Simulation summary

Within r2SCAN+U, the (010) face of monoclinic W₂Fe₂MnNi₃Li₄O₁₆ (space group Cm, monoclinic) (remark: with the H2O split) is found to have an energy change upon H₂O adsorption on a metal or metalloid ion of -1.73 eV and an adsorption energy difference (H₂O minus NH₃) at a metal or metalloid cation site of -0.49 eV.

Within r²SCAN, the (010) surface of HfVO4 (space group P2/c) (on: cation) is found to have an energy change upon H₂O adsorption on a metal or metalloid ion of -1.08 eV, an energy change upon NH₃ adsorption on a metal or metalloid ion of -1.22 eV and an adsorption energy difference (H₂O minus NH₃) at a metal or metalloid cation site of 0.14 eV.